Calculated properties

ZrCo4Ga in F-43m by r2SCAN => ε2^inter(0.5 eV) 45, ε2^inter(0.75 eV) 40, ε2^inter(1 eV) 43, ε2^inter(1.25 eV) 45, ε2^inter(1.5 eV) 39, ε2^inter(2 eV) 32
VRh4CuGa2 in P4/mmm by r²SCAN+SOC => spin magnetization 0.08 T
PbBiS2Br in P21/m by r²SCAN+rVV10 => in-plane effective electron mass m*e,∥ 0.35 m₀, m*_DOS (electrons) 0.38 m₀, effective conduction band density of states (300 K) 5.8e+18 cm⁻³, E_CB2 − E_CB1 1.22 eV, effective hole mass 0.93 m₀, hole effective mass parallel to the layers 0.72 m₀
Zn7P10 in Fdd2, hydrogen in an interstitial position, growth conditions giving the lowest defect formation energy by r²SCAN with HSE06 band edges => formation energy (charge +1, Fermi level at VBM) 0.10 eV, formation energy (charge -1, Fermi level at VBM) 3.19 eV
melt-quenched amorphous Ta22.9Ti4.6Ba3.1O69.5 by r²SCAN+rVV10 (remark: a learned potential made the glass) => mass density 6.95 g/cc
Rh5Zn2Sn in I4/mmm by r2SCAN => N(EF) 0.51 per eV per atom
MgCd7Te8 in F-43m by r2SCAN => conduction band edge slope dE_c/dT at 300 K with fixed lattice parameters -0.14 meV/K, zero-point renormalization of the conduction band minimum at fixed lattice parameters -18 meV, fixed-lattice ΔE_CBM(300 K) -55 meV
HfSi5N8 in C2/m by HSE06 => E_f -1.22 eV/atom
Sr3Ga3SbSi2O14 in P321, interchange of one Ga atom and one Si atom, charge: 0 by r2SCAN => energy required to interchange two atoms on nearby lattice sites 1.15 eV
BaPdTe in P-6m2 by r²SCAN+rVV10 => E(VB) − E(VB−1) 0.00 eV
Mn2AlSi in P4/mmm by r²SCAN+rVV10 => density of states within about 0.2 eV of the Fermi energy 0.708 states/eV per atom, average vF 3.021 10⁵ m/s, spin polarization near the Fermi level -82.16 %, highest spin moment of any atom 1.425 Bohr magnetons
CaCuP2O7 in P-1 by r²SCAN+U => mean combined spin moment of each Cu atom and the polarization it induces 1 Bohr magnetons
TeS in P212121 by r²SCAN+rVV10 => elastic stiffness constant C44 7.6 GPa, elastic stiffness constant C55 7.3 GPa, elastic stiffness constant C66 3.2 GPa
CeIrAl in Pnma by r2SCAN (remark: metallic, and in good metals electrons carry most of the heat) => B/G 3.02, longitudinal wave velocity 4.10 km/s, sound velocity vT (shear mode) 1.96 km/s, Debye sound velocity vD 2.21 km/s, ΘD 244 K, minimal lattice thermal conductivity (k_min) 0.61 W/m·K
PtTlPb in P4/nmm by r²SCAN+rVV10 => E_f -0.17 eV/atom
K3LuB24 in Amm2 by r2SCAN => unscreened Drude plasma energy 2.92 eV, smallest principal Drude plasma energy ħω_p 1.41 eV, position of the lowest plasmon resonance 1.40 eV, transparency bandwidth above the plasmon resonance 0.00 eV, solar absorptance at zero transmittance 66 %, light transmittance τv of a 10 nm layer 76 %
CsFeAsF6 in C2 by r²SCAN+U => net magnetization 0.44 μB per atom
Fe2(NH3)10OCl4·8NH3 in P-1 by r²SCAN+U+rVV10 => maximum sphere-projected spin moment 3.74 Bohr magnetons
Cs2KTlF6 in Fm-3m by r2SCAN => Cs-site Vzz 0.00 ×10²¹ V/m², K-site Vzz 0.00 ×10²¹ V/m², Tl-site Vzz 0.00 ×10²¹ V/m², F-site Vzz 8.43 ×10²¹ V/m², asymmetry parameter η of the F EFG tensor 0.00
Sr2Zn3Ge in Fmmm by r2SCAN => unscreened Drude plasma energy 2.93 eV, smallest principal Drude plasma energy ħω_p 1.69 eV, position of the lowest plasmon resonance 11.36 eV, LSPR quality factor −ε′/ε″ (λ = 633 nm) 0.82, solar absorptance at zero transmittance 41 %, light transmittance τv of a 10 nm layer 45 %
Sr3Zn4Si2 in C2/m by SCAN+rVV10 => density of states within about 0.2 eV of the Fermi energy 0.450 states/eV per atom
Mg2ZnP2 in P3m1, phosphorus vacancy, 1a site at x = 0, y = 0, z = 0.61, growth conditions giving the lowest defect formation energy by r²SCAN with HSE06 band edges (remark: further charges may be stable) => midgap formation energy 2.07 eV
RbAg5Cl8 in P-1 by r²SCAN+rVV10 => average partial charge on rubidium by Bader partitioning 0.88 e, average partial charge on silver by Bader partitioning 0.71 e, average partial charge on chlorine by Bader partitioning -0.56 e
ZrW2 in Fd-3m by r2SCAN => E_f -0.14 eV/atom
NiAlSn in I4mm by PBEsol+DMFT => long-time d-shell moment in the paramagnet (maximum over sites) 0.019 Bohr magnetons, largest equal-time local magnetic moment of any d shell 0.928 Bohr magnetons, mass enhancement factor 1.100
GeNbTe in P4/nmm by r²SCAN+rVV10 => ε2^inter(0.5 eV) 23, ε2^inter(0.75 eV) 13, ε2^inter(1 eV) 8.1, ε2^inter(1.25 eV) 6.4, ε2^inter(1.5 eV) 7.4, ε2^inter(2 eV) 11
CaSb2O6(10-11)/Bi2O2Se(112) interface by r²SCAN+rVV10 => W_sep 0.885 J m⁻², smallest cross-interface atomic separation 2.00 angstrom, interface dipole potential step ΔV 0.769 eV
Mo2Ru2CN in Imm2 by PET-OMAD-S (machine-learned potential) => frequency of the lowest Γ-point optical mode (negative values denote imaginary frequencies) 94.95 cm^-1
GaAl2BAs4 in P3m1 by optB88-vdW => frequency of the lowest Γ-point optical mode (negative values denote imaginary frequencies) 58.98 cm^-1
BAs(110)/Pr2O2Se(01-11) interface by r²SCAN+rVV10 => W_sep 0.55 J m⁻², smallest cross-interface atomic separation 1.42 angstrom, interface dipole potential step ΔV 0.74 eV
Ag2Ga2TeS3(001) slab in C2, outermost layer S, subsurface Ga, from the bulk band edges by HSE06 => surface ionization potential 6.43 eV
La2Cu4AgGe3 in P-4m2 by r2SCAN => intraband plasma frequency 4.11 eV, root-mean-square Fermi velocity 6.03 ×10⁵ m/s, ρλ 19.1 ×10⁻¹⁶ Ω m², ħω_p,min 3.18 eV, maximum plasma frequency 4.50 eV, ρλ product along the best axis 16.5 ×10⁻¹⁶ Ω m²